Calculated properties

Q: What does r²SCAN+rVV10 give for BaSrCuZn (space group R3m)?
A: The layer thickness z_max − z_min from atomic coordinates is 4.08 angstrom, the monolayer strain on release from the crystal is 0.4 %, the bulk interlayer spacing is 8.18 angstrom and the closest interlayer contact distance is 4.73 angstrom.

Q: What does r²SCAN+rVV10 give for Pu3I7Cl (space group P3m1)?
A: The layer thickness z_max − z_min from atomic coordinates is 3.62 angstrom, the bulk interlayer spacing is 6.83 angstrom and the closest interlayer contact distance is 4.16 angstrom.